Computed values

When a disordered solid solution of SrGaAl3O7 (space group C2/c) is calculated with HSE06 hybrid DFT, the calculated SOC-corrected band gap is 5.19 eV and the calculated E_g bowing factor is 0.34 eV.
When a disordered solid solution of (YxIn1−x)2O3 (x = 0.375) (space group Ia-3) is calculated with HSE06 hybrid DFT, the calculated SOC-corrected band gap is 3.53 eV.
When BaCuTe2 (space group P4/nmm) is calculated with HSE06 hybrid DFT, the calculated SOC-corrected band gap is 0.00 eV.
When full-Heusler HfMnRh2 is calculated with r2SCAN meta-GGA, the calculated SOC-corrected band gap is 0.00 eV.
When Ca2PtZn2 (space group C2/c) is calculated with r2SCAN meta-GGA, the calculated SOC-corrected band gap is 0.00 eV.
We ran r2SCAN+rVV10 on Co5PdTe12 (space group C2/m) and found that its calculated SOC-corrected band gap is 0.00 eV.
When ScPtGa5 (space group P4/mmm) is calculated with r2SCAN meta-GGA, the calculated SOC-corrected band gap is 0.00 eV.
We ran r2SCAN+rVV10 on CaIn2Sb (space group I-4m2) and found that its calculated SOC-corrected band gap is 0.00 eV.
When NiPtTe2 (space group R3m) is calculated with HSE06 hybrid DFT, the calculated SOC-corrected band gap is 0.00 eV.
When La2Rh3IrGa4 (space group P-4m2) is calculated with r2SCAN meta-GGA, the calculated SOC-corrected band gap is 0.00 eV.
We ran HSE06 hybrid DFT on Sr4ZrTi3O12 (space group P4/mmm) and found that its calculated SOC-corrected band gap is 3.30 eV.
When Ta5Mo3 (space group C2/m) is calculated with r2SCAN meta-GGA, the calculated SOC-corrected band gap is 0.00 eV.
We ran HSE06 hybrid DFT on Cs4RbK3F8 (space group R-3m) and found that its calculated SOC-corrected band gap is 7.49 eV.
When PuAl3 (space group R-3m) is calculated with r2SCAN meta-GGA, the calculated SOC-corrected band gap is 0.00 eV.
When Y3BiSe2 (space group P-3m1) is calculated with HSE06 hybrid DFT, the calculated SOC-corrected band gap is 0.00 eV.
We ran r2SCAN meta-GGA on CaHfCu4Al2 (space group P-6m2) and found that its calculated SOC-corrected band gap is 0.00 eV.